Computed values

Calculations on VMnB3 (No. 63) with r2SCAN yield a magnetic moment of 0.00 μ_B/atom.

With dielectric-dependent PBE0, we obtain for a-Ta0.7Y0.3O2.2 on a GaN substrate (remark: a learned potential made the glass) a theoretical insulator band gap of 5.853 eV.

Calculations on CaYCuAu (No. 38) with r2SCAN yield a spectral extent of optical hyperbolicity of 0.00 eV and an average interband ε₂ between 800 and 2500 nm of 44.

Calculations on Gd2SiO4(CO3) (No. 2) with r2SCAN yield an incompressibility of 123 GPa.

With r²SCAN+SOC, we obtain for holes in beta-K2CO3 (C2/c) (remark: The holes are so heavy that they may hop rather than move in bands, which the calculation assumes) a thermoelectric power (TEP) at 600 K with doping of 1e+18 per cubic centimetre of 820 μV/K, a thermoelectric power (TEP) at 600 K with doping of 1e+19 per cubic centimetre of 622 μV/K, a thermoelectric power (TEP) at 600 K with doping of 1e+20 per cubic centimetre of 423 μV/K and a thermoelectric power (TEP) at 600 K with doping of 1e+21 per cubic centimetre of 223 μV/K.

Calculations on ML phosphorene on a TiN(100) electrode with r²SCAN+rVV10 with HSE06 band edges (remark: this method failed a lab check: a barrier's change between two contacts, against spectra) yield a Schottky barrier to the conduction band of 0.180 eV and a Schottky barrier to the valence band of 1.34 eV.

Calculations on Y5SbTe5 (No. 12) with r²SCAN+rVV10 yield a second-order elastic constant C44 of 21.2 GPa, a second-order elastic constant C55 of 45.5 GPa, a second-order elastic constant C66 of 21.5 GPa, a second-order elastic constant C15 of -17.0 GPa, a second-order elastic constant C25 of 0.8 GPa and a second-order elastic constant C35 of 17.4 GPa.

Calculations on TiV6W (No. 38) with r2SCAN yield an average volume per atom of 14.3 Å³ per atom.

Calculations on Zr2IrGa3 (No. 8) with r2SCAN yield an optical reflectivity R at 450 nm of 50 %, an optical reflectivity R at 550 nm of 49 %, an optical reflectivity R at 633 nm of 53 % and an optical reflectivity R at 650 nm of 54 %.

Calculations on Sc8IrPd2 (No. 12) with r2SCAN yield a 3d orbital population per Sc atom (occupied states) of 1.8, an occupied Sc 3d band centre relative to EF of -1.49 eV, a 5d orbital population per Ir atom (occupied states) of 8.1, an occupied Ir 5d band centre relative to EF of -3.06 eV, a 4d orbital population per Pd atom (occupied states) of 9.2 and an occupied Pd 4d band centre relative to EF of -3.64 eV.

Calculations on ordered Cu2Te0.5Se2.5 (No. 87) with HSE06 yield a N(E) within ~0.2 eV of EF of 0.433 states/eV per atom.

Calculations on the Ni(Li) defect in lithium calcium germanate (No. 121) with r²SCAN with HSE06 band edges yield a N_unpaired (q = +1) of 2, a N_unpaired (q = 0) of 1, a N_unpaired (q = -1) of 0.00, a N_unpaired (q = -2) of 1 and a N_unpaired (q = -3) of 0.00.

Calculations on the O(i) defect in calcium dihydrogen diphosphate (No. 15) with HSE06 (remark: further charges may be stable) yield a (+2/+1) thermodynamic transition level above the valence band edge of 0.51 eV, a (+2/+1) thermodynamic transition level below the conduction band edge of 7.19 eV, a (+1/0) thermodynamic transition level above the valence band edge of 2.21 eV, a (+1/0) thermodynamic transition level below the conduction band edge of 5.49 eV, a (0/−2) thermodynamic transition level above the valence band edge of 3.09 eV and a (0/−2) thermodynamic transition level below the conduction band edge of 4.61 eV.

With r2SCAN, we obtain for the MgIn2Sn(001) surface (No. 99) (terminated by In over Mg and, on the other side, terminated by In over Sn) an average surface formation energy of 0.40 J/m² and a mean tensile surface stress τ (in-plane average) of 0.9 N/m.

Calculations on C12H16MoO7P (No. 2) with r²SCAN+rVV10 yield a Bader partial charge averaged over Mo sites of 1.21 e, a Bader partial charge averaged over H sites of 0.07 e, a Bader partial charge averaged over C sites of 0.34 e, a Bader partial charge averaged over P sites of 2.47 e and a Bader partial charge averaged over O sites of -1.28 e.

Calculations on ordered Mg0.5Zn0.5S (No. 26) with GW (G₀W₀@r²SCAN) yield a theoretical minimum vertical gap between the valence and conduction bands of 4.50 eV, a QP weight at the VBM of 0.78, a renormalisation factor Z at the conduction-band minimum of 0.82, a theoretical Eg (with SOC) of 4.48 eV and a theoretical min. direct gap (incl. SOC) of 4.48 eV.

Calculations on the AsIO5(20-1) surface (No. 15) with r2SCAN yield a surface formation energy of 0.13 J/m².

With r2SCAN, we obtain for V12FeGe3 (Pmmm) a shear modulus μ of 87 GPa.

Calculations on negative charge carriers (e⁻) in Ba2YScS5 (No. 36) with HSE06+SOC yield a (PF/τ)_max (300 K) of 3.5 ×10¹⁰ W/(m K² s), a (PF/τ)_max (600 K) of 9.8 ×10¹⁰ W/(m K² s) and a (PF/τ)_max (900 K) of 16 ×10¹⁰ W/(m K² s).

Calculations on Mg2In2Sn3 (Cmmm) with r2SCAN yield an optical reflectivity R at 450 nm of 85 %, an optical reflectivity R at 550 nm of 86 %, an optical reflectivity R at 633 nm of 85 % and an optical reflectivity R at 650 nm of 84 %.

With r2SCAN, we obtain for RbHgRu2O8 (No. 12) a size of the spin moment per ruthenium atom with spin-orbit interaction included of 0.40 μ_B.

Calculations on ordered InTe0.5Se0.5 (No. 187) with r²SCAN+D3(BJ) yield an effective mass of electrons of 0.09 m_e.

Calculations on BaPtGa (No. 187) with r2SCAN yield an incompressibility of 60 GPa.

Calculations on ordered SrHf0.5Ti0.5O3 (No. 123) (at 10 GPa) with r2SCAN yield a median photon energy of the optical transitions of 8.243 eV.